Q: What does PBEsol+DMFT give for a (100)-oriented slab of WMoCr (~9 Å thick, indexed on the ordered crystal's axes, outermost Cr replaced by V)?
A: The electronic heat capacity coefficient γ is 10.104 mJ/(mol K²).

Q: What does r²SCAN give for Nb2CoP (P21/m, no. 11)?
A: The energy above hull is 13 meV/atom, the cohesive energy is 5.94 eV/atom, the states at Fermi level is 0.53 per eV per atom, the unenhanced Sommerfeld coefficient is 5.00 mJ/(mol K²) and the density is 7.93 g/cm³.